DFT results

At the r2SCAN+rVV10 level, orthorhombic SrTe₂ (space group Pnma) shows an average Sr Bader charge of 1.46 e and an average Te Bader charge of -0.73 e.
At the r2SCAN level, orthorhombic GaAu₂Ag₃ (space group Pmm2) shows an average Ag Bader charge of 0.10 e, an average Au Bader charge of -0.34 e and an average Ga Bader charge of 0.39 e.
According to r2SCAN, Ti3PdN (space group Pm-3m) has an average Ti Bader charge of 1.44 e, an average Pd Bader charge of -2.27 e and an average N Bader charge of -2.04 e.
According to r2SCAN, orthorhombic InZnLa₃ (space group Cmcm) has an average La Bader charge of 0.85 e, an average Zn Bader charge of -1.05 e and an average In Bader charge of -1.50 e.